Simulation summary

CrVAs2O6 (space group P-31c, #163) | r2SCAN+rVV10 | cell volume V (Z = 2) 260.6 Å³ | volume per atom 13.03 Å³
NiCuBi2 intermetallic (space group P-3m1, #164) | LDA | cell volume V (Z = 1) 77.69 Å³
TlBi2O4I (space group P4/mmm, #123) | r2SCAN+rVV10 | cell volume V 146.1 Å³ | number of atoms in the cell 8
alpha-quartz SiO2 (space group P3121) | SevenNet-0+D3(BJ) (machine-learned potential) | cell volume V 113.6 Å³ | number of atoms in the cell 9
Li8Ge (lithium germanide) (space group I4/mmm, #139) | r2SCAN (remark: doubtful) | cell volume V (18 atoms) 316.6 Å³ | volume per atom 17.59 Å³
cuprite dicopper oxide | PET-OMAD-S+D3(BJ) (machine-learned potential) | cell volume V 73.35 Å³ | number of atoms in the cell 6
SnGe (tin germanide) (space group I-4m2, #119) | GFN1-xTB (tight binding) | cell volume V 79.96 Å³ | number of atoms in the cell 4
Rb2Al2V2O9 (rubidium aluminum vanadium oxide) (space group P-1, #2) | r2SCAN | cell volume V 251.0 Å³ | number of formula units Z 1 | volume per atom 16.73 Å³
VSnS3Se (space group Pm, #6) | HSE06+D3(BJ) | cell volume V 121.3 Å³ | number of formula units Z 1 | volume per atom 20.22 Å³
β-quartz germanium oxide | PBE | cell volume V (9 atoms) 151.7 Å³
RbFe2P6O18 (space group P-1) | PBE+U | cell volume V 402.6 Å³ | number of atoms in the cell 27 | volume per atom 14.91 Å³
rutile zinc(II) fluoride (space group P42/mnm, #136) | PBEsol | cell volume V 69.63 Å³ | number of formula units Z 2
K3NaPu2O6 (potassium sodium plutonium oxide) (space group C2/c, #15) | r2SCAN+U | cell volume V 789.1 Å³ | number of atoms in the cell 48 | volume per atom 16.44 Å³
LaFeSi (lanthanum iron silicide) (space group P4/nmm, #129) | PBEsol | cell volume V 115.0 Å³ | number of atoms in the cell 6 | volume per atom 19.16 Å³
Cs2UCl5F (space group Cm, #8) | r2SCAN+U | cell volume V 609.1 Å³ | number of formula units Z 2
Hf3Sn5S12 (space group P-1) | r2SCAN+rVV10 | cell volume V 443.6 Å³ | number of formula units Z 1 | volume per atom 22.18 Å³
K2NaGa3Te6 (potassium sodium gallium telluride) (space group C2/m, #12) | WC | cell volume V (24 atoms) 708.5 Å³
K2Hg3C22 (potassium mercury carbide) (space group Cmmm, #65) | r2SCAN | cell volume V 746.8 Å³ | number of atoms in the cell 54 | volume per atom 13.83 Å³
MoNi4 (space group I4/m) | PBEsol | cell volume V (Z = 2) 112.2 Å³ | volume per atom 11.22 Å³
Sr2Cu2ZnO2Se2 (space group I4/mmm, #139) | LDA | cell volume V (Z = 2) 283.9 Å³
Tl2CeAcSe4 (thallium cerium actinium selenide) (space group P2/m, #10) | r2SCAN+rVV10 | cell volume V 259.4 Å³ | number of formula units Z 1
SnF3 (tin fluoride) (space group P21/m, #11) | r2SCAN+rVV10 | cell volume V (Z = 4) 254.9 Å³ | volume per atom 15.93 Å³
CsTlSe (cesium thallium selenide) (space group C2/m, #12) | AM05 | cell volume V 501.5 Å³ | number of atoms in the cell 12
permanganate of potash (space group I41/a, #88) | r2SCAN | cell volume V 379.0 Å³ | number of formula units Z 4